Calculated properties

SnTi2O6 (Pbcn) by r2SCAN => conventional cell volume (Z = 4) 386.6 Å³
InAuSb (P3m1) by r²SCAN+rVV10 => conventional cell volume (3 atoms) 72.72 Å³
La3Te2I2 (R-3m) by vdW-DF3-opt2 => conventional cell volume (hexagonal axes, 21 atoms) 764.4 Å³
Fe6LiGe4 (R-3m) by MACE-MPA-0 (machine-learned potential) => conventional cell volume (hexagonal axes, 33 atoms) 428.5 Å³
K2CaC2O6 (R-3m) by r2SCAN => conventional cell volume (hexagonal axes, 33 atoms) 451.1 Å³, volume per atom 13.67 Å³
LiRb2Sb (F-43m) by PBEsol => conventional cell volume 527.1 Å³, number of formula units Z 4
PtAgNaBr6 (P312) by PBEsol => conventional cell volume 260.4 Å³, number of atoms in the cell 9
ZrBi3AuNa2S8 (C2/m) by r2SCAN => conventional cell volume (30 atoms) 734.1 Å³, volume per atom 24.47 Å³
Sn3TaTe5SSe2 (Pm) by r²SCAN+rVV10 => conventional cell volume 355.5 Å³, number of formula units Z 1
Sn4Sr3BaO12 (Pmm2) by rigid-ion Morse (force field) => conventional cell volume 272.0 Å³, number of atoms in the cell 20, volume per atom 13.60 Å³
tin monosulfide (Pnma) by PET-OMAD-S (machine-learned potential) => conventional cell volume 185.8 Å³, number of formula units Z 4
Si2Ge3C (Imm2) by MS-B86bl => conventional cell volume 215.8 Å³, number of formula units Z 2
Cu2YNaO4 (P4/mmm) by HSE06 => conventional cell volume 93.76 Å³, number of formula units Z 1, volume per atom 11.72 Å³
α-bismuth oxide by r2SCAN => conventional cell volume 334.0 Å³, number of formula units Z 4, volume per atom 16.70 Å³
Ti2SSe3 (Pmm2) by r²SCAN+rVV10 => conventional cell volume 260.8 Å³, number of formula units Z 2
VSb4O12 (P1) by r²SCAN+U => conventional cell volume (17 atoms) 204.0 Å³
cesium oxide (R-3m) by LDA (remark: doubtful: it relaxed to a cell whose proportions differ from the given one's by over 8%) => conventional cell volume (hexagonal axes, 9 atoms) 266.5 Å³, volume per atom 29.61 Å³
Ge3Si3N8 (Cc) by PBE => conventional cell volume 656.1 Å³, number of formula units Z 4, volume per atom 11.72 Å³
La5PtGa3P (Imm2) by r2SCAN => conventional cell volume 554.2 Å³, number of atoms in the cell 20, volume per atom 27.71 Å³
ZnCu2GeTe2S2 (C2) by HSE06 => conventional cell volume (Z = 2) 365.4 Å³, volume per atom 22.84 Å³
In6P4SbAs (C2) by PBE+D3(BJ) => conventional cell volume (24 atoms) 664.8 Å³, volume per atom 27.70 Å³
NiTa (P4/mmm) by PET-OMat-S (machine-learned potential) => conventional cell volume (2 atoms) 28.53 Å³, volume per atom 14.26 Å³
Rh6ScSi4 (P-6m2) by r2SCAN => conventional cell volume 154.8 Å³, number of formula units Z 1, volume per atom 14.07 Å³
SnTaS2Se2 (P-6m2) by PBE+D3(BJ) => conventional cell volume (Z = 1) 129.6 Å³
SiC7 (P-43m) by PET-OMAD-S (machine-learned potential) => conventional cell volume 54.39 Å³, number of atoms in the cell 8
CoFe2 (P-3m1) by r2SCAN => conventional cell volume 34.38 Å³, number of atoms in the cell 3
Al2Ga5N5AsP (Cm) by PBEsol => conventional cell volume (28 atoms) 377.6 Å³
SnHfO4 (Cmmm) by PBEsol => conventional cell volume (12 atoms) 147.9 Å³, volume per atom 12.33 Å³
Fe3Mn (Pm-3m) by OFR2 => conventional cell volume (Z = 1) 48.71 Å³
SnCdNaKS4 (I-4) by PET-OMat-S (machine-learned potential) => conventional cell volume 449.7 Å³, number of atoms in the cell 16
Zn5S2Se2Te (P-1) by PBEsol => conventional cell volume (10 atoms) 186.5 Å³
MgHgZnTe3 (Cm) by SevenNet-0 (machine-learned potential) => conventional cell volume (Z = 8) 1609 Å³